Within r2SCAN+rVV10, C22H20CuN4O6 in P-1, No. 2 is found to have a modulus of elasticity in shear of 7.4 GPa, a Young modulus of 19.4 GPa, a Poisson ratio of 0.30, a density ρ of 1.68 g/cm^3, a bulk modulus of elasticity of 12.6 GPa and a universal elastic anisotropy index of 21. YFe2Al in Pmma was studied in DFT-r2SCAN, where its modulus of elasticity in shear equals 55.1 GPa, its Young modulus equals 137 GPa, its Poisson ratio equals 0.25, its density ρ equals 5.45 g/cm^3, its bulk modulus of elasticity equals 89.8 GPa and its universal elastic anisotropy index equals 0.99. Rb5PtAs2 in P63/mmc, No. 194 was studied in r2SCAN+rVV10, where its modulus of elasticity in shear equals 6.0 GPa, its Young modulus equals 16.1 GPa, its Poisson ratio equals 0.35, its density ρ equals 4.39 g/cm^3, its bulk modulus of elasticity equals 18.4 GPa and its universal elastic anisotropy index equals 4.5. Within r2SCAN+rVV10, Pr6RuBr10 in P-1, No. 2 is found to have a modulus of elasticity in shear of 9.9 GPa, a Young modulus of 25.3 GPa, a Poisson ratio of 0.27, a density ρ of 4.99 g/cm^3, a bulk modulus of elasticity of 17.5 GPa and a universal elastic anisotropy index of 2.7.